EAM (force field) gives Ti3Ni2Cu in P-3m1 a unit cell volume of 85.96 Å³ and a number of atoms in the cell of 6. r2SCAN gives MgMnGe in P4/nmm a unit cell volume (Z = 2) of 105.1 Å³. vdW-DF-cx predicts that Ag5Pt in Cmmm has a unit cell volume of 199.1 Å³ and a number of formula units Z of 2. PBEsol gives Nb3Ta3C2N in P3 a unit cell volume (Z = 1) of 121.4 Å³ and a volume per atom of 13.48 Å³. r2SCAN predicts that Sn3Pt4LaSr2 in P-4m2 has a unit cell volume of 248.2 Å³, a number of atoms in the cell of 10 and a volume per atom of 24.82 Å³. r2SCAN gives Al2CuIr in Cmme a unit cell volume (Z = 4) of 212.6 Å³. LDA gives AgGa2Ta in Fmmm a unit cell volume of 253.7 Å³, a number of formula units Z of 4 and a volume per atom of 15.86 Å³. PBE gives lanthanum metal in P6/mmm a unit cell volume (3 atoms) of 111.1 Å³ and a volume per atom of 37.04 Å³. MACE-MPA-0 (machine-learned potential) gives Zn5CdS5Se in P3m1 a unit cell volume (Z = 1) of 261.1 Å³. PET-OMAD-S (machine-learned potential) predicts that CuAu3 in P4/mmm has a unit cell volume (4 atoms) of 62.28 Å³. HSE06 predicts that Au2Ti in I4/mmm (remark: doubtful) has a unit cell volume (6 atoms) of 101.8 Å³. SevenNet-l3i5 (machine-learned potential) gives Nb6NiAu in Pm-3 a unit cell volume (8 atoms) of 139.3 Å³.